Simulation summary

| compound | space group | system | observed | theory | remark | result |
|---|---|---|---|---|---|---|
| Cs2TlMg2F7 | I4/mmm | - | - | r2SCAN | - | EFG tensor eigenvalue V_zz for Mg -0.96 ×10²¹ V/m²; Mg quadrupolar asymmetry parameter η_Q 0.00; absolute value of eQV_zz/h at the magnesium nucleus 4.62 MHz; highest nuclear quadrupole resonance frequency of magnesium 1.39 MHz |
| Ba3FeRu2O9 | P63/mmc | - | - | r2SCAN+U | without LO-TO splitting | highest Γ-point phonon frequency 702 cm-1 |
| Ba2Hf3O8 | C2/m | - | - | r2SCAN | - | κ_lat along the a axis at room temperature from the phonon Boltzmann equation in r2SCAN 4.06 W/mK; lattice contribution to the thermal conductivity along b at room temperature (Boltzmann transport, r2SCAN meta-GGA) 5.59 W/mK; c-axis κ_lat at room temperature from first-principles Boltzmann transport (r²SCAN) 6.88 W/mK; phonon mean free path at which the normalized cumulative κ_L reaches 0.5 (BTE with r2SCAN, T = 300 K) 56.1 nm; average LTC at room temperature excluding isotope scattering, from r2SCAN Boltzmann transport calculations 5.53 W/mK; four-phonon contribution to the total scattering rate of heat-carrying phonons at room temperature (BTE, r2SCAN) 3.9 % |
| monoclinic Cu₁₀Te₄S₁₃ | Cm, no. 8 | - | - | r2SCAN | - | distance between the nearest copper and sulfur atoms 2.21 Å; distance between the nearest tellurium and sulfur atoms 2.37 Å |
| Mg(NO3)2 | P-3m1 | - | Mg(NO3)2 (cubic, Pa-3): density = 2.3 g/cm³ (298 K) | r2SCAN+rVV10 | - | energy above the hull (EAH) 79 meV per atom; cohesive energy 4.08 eV atom⁻¹; volumetric mass density 2.25 g/cm3 |
| non-crystalline Si₀.₂₅Sb₀.₁₅Se₀.₆ | - | - | - | r2SCAN+rVV10 | a learned potential made the glass; this method failed its lab check; its conductivities tend to be low | AF thermal conductivity at 600 K 0.141 W/mK |
| tetragonal In₅N₃As₂ | I4/mmm, no. 139 | at 12 GPa | - | HSE06 | - | computed energy band gap 0.00 eV |
| Sc2Au3Al5 | Cmc21 | - | - | r2SCAN | - | scandium 3d density of states at the Fermi energy per eV per scandium atom 0.57; gold 5d density of states at the Fermi energy per eV per gold atom 0.047; aluminum 3p density of states at the Fermi energy per eV per aluminum atom 0.20 |
| tetragonal Ca₂LaAgCu₂O₆ | P4/mmm, no. 123 | - | - | r2SCAN | - | volumetric mass density 5.88 g/cm3; decomposition energy (negative if stable) 164 meV per atom; cohesive energy 4.97 eV atom⁻¹; DOS at the Fermi level 0.13 per eV per atom |
| orthorhombic AgSbO(SeO₃)₂ | Cmcm, no. 63 | - | - | r2SCAN+rVV10 shifted to the HSE06 gap | - | absorption threshold for vertical transitions at α = 1 μm⁻¹ 3.55 eV; computed absorption onset relative to the band gap 0.28 eV; absorption threshold for vertical transitions at α = 10 μm⁻¹ 4.38 eV; α_dir(589 nm) 0.00 per μm; ideal PCE at 0.5 μm absorber thickness (direct transitions only) 0.7 % |
| orthorhombic Ba₂ZnAlF₉ (barium zinc aluminum fluoride) | Pnma, no. 62 | - | - | r2SCAN | - | per-atom electron population of the occupied Ba(5p) states 5.9; DOS-weighted average of E − E_VBM over occupied Ba 5p states -9.12 eV; per-atom electron population of the occupied Zn(3d) states 10; DOS-weighted average of E − E_VBM over occupied Zn 3d states -2.61 eV; per-atom electron population of the occupied Al(3p) states 0.5; DOS-weighted average of E − E_VBM over occupied Al 3p states -3.82 eV |
| WRu3 | P63/mmc | - | - | r2SCAN | - | intraband plasma frequency Ω_p 5.7 eV; root-mean-square Fermi velocity 0.39 ×10⁶ m/s; spin-summed density of states at the Fermi energy 1.12 per eV per atom; dimensionless electron–phonon coupling (EPC) strength λ 0.87; transport e-ph coupling strength (λ_tr) 0.87; median phonon energy weighted by α_tr²F(ω)/ω 18 meV |
| rhombohedral CaNiCu₂Ga₄ intermetallic | R-3m, no. 166 | - | - | r2SCAN | - | calcium 3d density of states at the Fermi energy per eV per calcium atom 0.31; nickel 3d density of states at the Fermi energy per eV per nickel atom 0.44; copper 3d density of states at the Fermi energy per eV per copper atom 0.093; gallium 4s density of states at the Fermi energy per eV per gallium atom 0.041; gallium 4p density of states at the Fermi energy per eV per gallium atom 0.31 |
| orthorhombic Mg₂ZnF₆ (magnesium zinc fluoride) | Cmmm, no. 65 | - | - | r2SCAN | - | net magnetization 0.00 μB per atom |
| orthorhombic La₃Ni₃Ga intermetallic | Cmcm, no. 63 | - | - | r2SCAN | - | EFG tensor eigenvalue V_zz for Ga 4.87 ×10²¹ V/m²; Ga quadrupolar asymmetry parameter η_Q 0.70; absolute value of eQV_zz/h at the gallium nucleus 20.1 MHz; highest nuclear quadrupole resonance frequency of gallium 10.9 MHz |
| monoclinic Rb₃CeF₆ (rubidium cerium fluoride) | P2₁/c, no. 14 | - | - | r2SCAN+U | - | energy above the hull (EAH) 25 meV per atom; volumetric mass density 3.85 g/cm3 |
| monoclinic Si₂H₇NS | Cc, no. 9 | - | - | HSE06+BSE | - | electron–hole binding energy of the lowest direct excitonic state 0.547 eV; refractive index n at 589 nm with electron-hole interaction 2.126 |
| orthorhombic Ga₅As₃S₃ | Pmm2, no. 25 | - | - | r2SCAN shifted to the HSE06 gap | - | computed absorption onset relative to the band gap 0.34 eV; absorption threshold for vertical transitions at α = 10 μm⁻¹ 3.00 eV; α_dir(589 nm) 1.2 per μm; ideal PCE at 0.5 μm absorber thickness (direct transitions only) 20.7 % |
| tetragonal AgAuIn₄ intermetallic | P4/mmm, no. 123 | - | - | r2SCAN | - | mean density of states in a window of roughly ±0.4 eV centred on E_F 0.326 states/eV per atom; frequency of the highest optical mode at Γ in the computed cell 151.2 cm-1; mixing enthalpy with respect to Fm-3m AuIn₂ and Fm-3m AgIn₂ 0.588 meV per atom |
| rhombohedral Hf₁₂TlC₈Sb₈ | R-3m, no. 166 | - | - | r2SCAN | - | computed energy band gap 0.00 eV |
| monoclinic InGa₄N₅ (indium gallium nitride) | P2₁, no. 4 | - | - | HSE06 | - | net magnetization 0.00 μB per atom |
| cubic NaBa₄Ta₃O₁₂ (sodium barium tantalum oxide) | Im-3m, no. 229 | +4.5% shear strain between [110] and [001] | - | PBEsol | doubtful: the result may have an error that comes from the set-up or the analysis | conduction-band effective mass 0.76 m0 |
| BeS(111)A (F-43m) on a BAs(111)B (F-43m) substrate, lattice match 4 | - | - | - | HSE06 | not checked against measurements | barrier height for holes going from BeS to BAs -1.99 eV |
| rhombohedral MgLaPtAu intermetallic | R3m, no. 160 | - | - | LDA | doubtful: it includes the strain energy of another functional's geometry | E_form -0.83 eV atom⁻¹ |
| tetragonal SrZn₂As₂ (strontium zinc arsenide) | I4/mmm, no. 139 | - | - | r2SCAN | - | energy above the hull (EAH) 78 meV per atom; cohesive energy 2.83 eV atom⁻¹; volumetric mass density 5.62 g/cm3 |
| tetragonal Ca₆AgGa₂ intermetallic | P4₂/mnm, no. 136 | - | - | r2SCAN | - | computed energy band gap 0.00 eV |
| tetragonal Rh₃Al₅ intermetallic | P4mm, no. 99 | - | - | PBEsol | - | elastic modulus C33 183.0 GPa; elastic modulus C44 55.38 GPa; Poisson's ratio (Hill) 0.281; longitudinal wave velocity of the polycrystalline aggregate 5.858 km s⁻¹; transverse acoustic velocity v_T in polycrystalline form 3.233 km s⁻¹; θ_D from elastic constants 438.6 K |
| monoclinic Sr₂TiMoO₆ (strontium titanium molybdenum oxide) | C2/m, no. 12 | - | - | r2SCAN+U | - | net magnetization 0.00 μB per atom |
| orthorhombic CdP₂ (cadmium phosphide) | Pna2₁, no. 33 | conduction-band electrons | - | HSE06+SOC | - | Seebeck coefficient at 600 K and a carrier concentration of 1e+18 cm⁻³ -627 μV/K; Seebeck coefficient at 600 K and a carrier concentration of 1e+19 cm⁻³ -430 μV/K; Seebeck coefficient at 600 K and a carrier concentration of 1e+20 cm⁻³ -239 μV/K; Seebeck coefficient at 600 K and a carrier concentration of 1e+21 cm⁻³ -82 μV/K |
| triclinic MnZnP₇ (manganese zinc phosphide) | P1, no. 1 | - | - | r2SCAN | - | net magnetization 0.00 μB per atom |
| orthorhombic TiRhAu intermetallic | Cmcm, no. 63 | - | - | r2SCAN | - | unscreened Drude plasma frequency ħω_p 3.64 eV; lowest unscreened intraband plasma energy over electric-field directions 2.93 eV; lowest-energy plasmon 11.70 eV; absorptance averaged over the solar spectrum in the opaque limit 44 %; fraction of daylight transmitted by a 10-nm-thick film 16 %; width of the hyperbolic frequency range 0.00 eV |
| TiRhIrCu | Pmmm | - | - | r2SCAN | metallic, and in good metals electrons carry most of the heat | electronic thermal conductivity κ_e at room temperature estimated using the Wiedemann-Franz law 24 W/mK; ratio of bulk to shear moduli (K/G) 2.33; longitudinal wave velocity 5.50 km s⁻¹; transverse elastic wave velocity v_t 2.87 km s⁻¹; average sound velocity 3.22 km s⁻¹; Debye characteristic temperature 401 K; theoretical minimum κ_L 1.1 W/mK |